MnOF [Pnma] | r2SCAN+U | unit-cell volume 154.0 Å³ | number of formula units Z 4
LuBr3 [P63/m] | r2SCAN+D3(BJ) | unit cell volume (8 atoms) 257.3 Å³ | volume per atom 32.16 Å³
CsRa2Cl5 [I4/mcm] | r2SCAN+rVV10 | cell volume 1080 Å³ | number of atoms in the cell 32 | volume per atom 33.75 Å³
ordered Cs2Te1.5Se1.5 [P1] | r2SCAN meta-GGA | cell volume (10 atoms) 422.2 Å³ | volume per atom 42.22 Å³
Co4NbGe6 [I-42m] | GGA-PBEsol | cell volume V (22 atoms) 314.9 Å³
CsCl-type CsAu [Pm-3m] | BEEF-vdW | volume of the conventional unit cell (Z = 1) 90.62 Å³ | volume per atom 45.31 Å³
ZnOsK2C6N6 [Fm-3m] | DFT-LDA | unit cell volume (64 atoms) 1140 Å³
NiCoMn2Y2Ge4 [C222] | GGA-PBEsol | conventional cell volume (20 atoms) 318.6 Å³ | volume per atom 15.93 Å³
CdZnFe2Ti8 [I4/mmm] | GGA-PBEsol | unit cell volume 364.9 Å³ | number of formula units Z 2
SnSb2O6 [C2/c] | r2SCAN meta-GGA | volume of the unit cell 460.1 Å³ | number of formula units Z 4 | volume per atom 12.78 Å³
YIr3Sn2 [Pmmn] | r2SCAN meta-GGA | volume of the conventional unit cell 240.8 Å³ | number of atoms in the cell 12
MnK2O4 [Fd-3m] | r2SCAN+U | unit-cell volume 902.2 Å³ | number of formula units Z 8
InTi2RuO5 [Pm] | r2SCAN+U | cell volume 947.5 Å³ | number of formula units Z 8 | volume per atom 13.16 Å³
IrPO2F6 [Cmmm] | HSE06+D3 | conventional cell volume 270.9 Å³ | number of formula units Z 2
Cd6BeTe7 [R3] | r2SCAN meta-GGA | conventional cell volume (hexagonal axes, Z = 3) 1389 Å³ | volume per atom 33.06 Å³
Li [Im-3m] | GGA-PBEsol | cell volume V 40.24 Å³ | number of atoms in the cell 2 | volume per atom 20.12 Å³